Computed values

M'-TbTaO₄, temperature: 300 K by r2SCAN -> a-axis lattice thermal conductivity of a single 100 nm grain 5.3 W/mK, phonon thermal conductivity in the b direction inside one 100 nm grain 3.8 W/mK, intragrain lattice thermal conductivity along c for a grain size of 100 nm 5.5 W/mK